According to r2SCAN+rVV10, C3H14FInN2O6P2 (P-1, #2) has a unit cell volume (58 atoms) of 512.1 Å³ and a volume per atom of 8.830 Å³. According to r²SCAN, Li2VO3 (C2/m) has a unit cell volume (24 atoms) of 204.2 Å³. According to r²SCAN, Hg1 Pb1 Se1 Te1 (P2/m, #10) has a unit cell volume (8 atoms) of 235.0 Å³. According to PBE+D3(BJ), Mo2 Re1 S8 W1 (P3m1, #156) has a unit cell volume of 206.2 Å³ and a number of formula units Z of 1. At the DFT-LDA level, S1 Sb1 Te1 (P-1, #2) shows a unit cell volume of 163.9 Å³, a number of atoms in the cell of 6 and a volume per atom of 27.31 Å³. According to SevenNet-0 (machine-learned potential), Nb2 O6 Sr1 (C2/m, #12) has a unit cell volume of 276.4 Å³ and a number of atoms in the cell of 18. At the SevenNet-l3i5+D3(BJ) (machine-learned potential) level, In1 S3 Sb1 (C2/m, #12) shows a unit cell volume (Z = 4) of 471.2 Å³. According to GGA-PBE, MnV2CSn (P4/mmm) has a unit cell volume of 66.05 Å³, a number of atoms in the cell of 5 and a volume per atom of 13.21 Å³. At the r2SCAN+rVV10 level, WTeBr4 (I4) shows a unit cell volume of 394.1 Å³ and a number of atoms in the cell of 12. At the PET-MAD-S 1.6 (machine-learned potential) level, Al7 Zr1 (Fm-3m, #225) shows a unit cell volume (32 atoms) of 542.3 Å³. According to r²SCAN, Cu1 Ni1 Pd1 Si1 (I-4m2, #119) has a unit cell volume (Z = 2) of 96.24 Å³. At the GGA-PBEsol level, Ag1 As1 Se2 (R-3m, #166) shows a unit cell volume (hexagonal axes) of 246.6 Å³ and a number of atoms in the cell of 12. According to r²SCAN, C1 La2 Ru2 Sn2 (C2/m, #12) has a unit cell volume (Z = 2) of 310.5 Å³. According to r2SCAN+rVV10, CO2 (Pbcn) has a unit cell volume (12 atoms) of 158.2 Å³ and a volume per atom of 13.19 Å³. According to PET-OMat-S (machine-learned potential), Cs2 Pd1 S2 (Cmc21, #36) has a unit cell volume of 619.2 Å³ and a number of atoms in the cell of 20. At the PET-OMat-S (machine-learned potential) level, Ge1 N2 O1 Si1 (Cm, #8) shows a unit cell volume (Z = 2) of 131.5 Å³. According to r²SCAN, YCoSn (F-43m) has a unit cell volume (Z = 4) of 275.2 Å³. According to r²SCAN, Ga2NP (P3m1) has a unit cell volume (4 atoms) of 62.40 Å³. At the r²SCAN level, Co1 Ni3 Pb3 Si1 (Pm, #6) shows a unit cell volume (8 atoms) of 136.2 Å³. According to SevenNet-0 (machine-learned potential), I6 Rb2 Sn1 (Fm-3m, #225) has a unit cell volume (36 atoms) of 1635 Å³. At the r2SCAN+rVV10 level, Pd1 Rb2 Se6 (P42/m, #84) shows a unit cell volume of 523.6 Å³, a number of formula units Z of 2 and a volume per atom of 29.09 Å³. At the PET-OMat-S (machine-learned potential) level, AlIn2GaAs4 (P-42m) shows a unit cell volume of 212.2 Å³ and a number of formula units Z of 1. At the PBE+D3(BJ) level, Br2 P1 Rb5 (P4/mmm, #123) shows a unit cell volume of 397.6 Å³ and a number of atoms in the cell of 8. At the GGA-PBEsol level, Li2TlAlSe2S2 (C2) shows a unit cell volume (Z = 2) of 364.1 Å³. At the CHGNet 0.3.0 (machine-learned potential) level, Ge2 Nb3 Si1 V3 (P-62m, #189) shows a unit cell volume of 138.5 Å³, a number of atoms in the cell of 9 and a volume per atom of 15.39 Å³. According to r2SCAN+rVV10, Cd2 La1 P3 Zn1 (P63/mmc, #194) has a unit cell volume of 320.7 Å³ and a number of formula units Z of 2. According to r²SCAN, Nb6VPt (I4/mmm) has a unit cell volume of 273.0 Å³, a number of atoms in the cell of 16 and a volume per atom of 17.06 Å³. At the r²SCAN level, Li2 O7 Si3 (Cmc21, #36) shows a unit cell volume (Z = 4) of 561.6 Å³. According to vdW-DF2, PdAs2 (Pnnm) has a unit cell volume of 130.0 Å³ and a number of atoms in the cell of 6. According to r2SCAN+rVV10, Cu3 Mn2 O6 (C2/m, #12) has a unit cell volume (Z = 2) of 222.6 Å³. At the r²SCAN level, F1 H1 O1 Zn1 (Pnma, #62) shows a unit cell volume of 149.3 Å³ and a number of atoms in the cell of 16. At the HSE level, ordered HgS0.25Te0.75 (Cm, #8) shows a unit cell volume (16 atoms) of 525.3 Å³.